First-principles data

CuFeAu2O6 (C2/c) was studied in HSE06, where its computed min. direct gap equals 1.32 eV and its computed energy gap including spin-orbit interaction equals 1.23 eV.
AgAl2CuTe4 (I-4, #82) was studied in r²SCAN+rVV10 shifted to the HSE06 gap, where its refractive index in the long-wavelength limit equals 2.78, its ε_∞ equals 7.74, its n at 589 nm equals 3.15, its static electronic birefringence equals 0.016, its Δn(589 nm) equals 0.024 and its direct optical absorption onset E_onset at 1 μm⁻¹ equals 2.24 eV.
Within r²SCAN+rVV10, Nb3Ge(100) on an InPO4(011) substrate (remark: this method failed a lab check: work of separation) is found to have a work of separation of 2.39 J/m².
Zr on Tb's site in CsTbZnSe3 (Cmcm) was studied in r²SCAN+rVV10 with HSE06 band edges, where its ZPL for capture of a valence-band hole (initial charge state 0) equals 2.03 eV, its Franck–Condon relaxation energy on hole trapping by the 0 charge state equals 0.34 eV, its mean phonon energy E_ph for capture of a hole by the 0 charge state equals 22 meV, its lower bound on the Huang–Rhys factor S for hole capture in charge state 0 equals 15.5, its classical barrier ΔE_b for non-radiative hole capture in the 0 charge state equals 2.10 eV and its PL band maximum ħω_max for radiative capture of a VBM hole in charge state 0 equals 1.69 eV.
B4Rh4Th(1 0 1) surface (P4_2/nmc, #137) (outermost layer a half layer of Th2B2, subsurface Rh) was studied in r2SCAN, where its surface energy γ equals 2.22 J/m².
Rb3IrF8 (P63mc) was studied in r2SCAN, where its main component V_zz of the EFG tensor at Rb equals -2.19 ×10²¹ V/m², its Rb quadrupolar asymmetry parameter η_Q equals 0.09, its Rb NQCC (absolute value) equals 7.06 MHz and its highest ν_NQR(Rb) equals 3.54 MHz.
F8Hg2InK (P-1, #2) was studied in r²SCAN shifted to the HSE06 gap, where its refractive index in the long-wavelength limit equals 1.61, its ε_∞ equals 2.60, its n at 589 nm equals 1.63, its static electronic birefringence equals 0.073, its Δn(589 nm) equals 0.078 and its Abbe value equals 42.
Within r²SCAN shifted to the HSE06 gap, ClF5In2Si (I4mm, #107) is found to have a direct optical absorption onset E_onset at 1 μm⁻¹ of 4.27 eV, a computed onset–gap separation (E_onset − E_gap) of 0.42 eV, a direct optical absorption onset E_onset at 10 μm⁻¹ of 4.43 eV, an α at 589 nm (direct transitions only) of 0.00 per μm and a photovoltaic efficiency limit of a 0.5 μm film from direct optical transitions of 0.0 %.